crystal & symmetry & functional & unit cell volume [Å³] & number of formula units Z \\
\hline
HfIr8 & I4/mmm & DFT (PBEsol) & 262.5 & 2 \\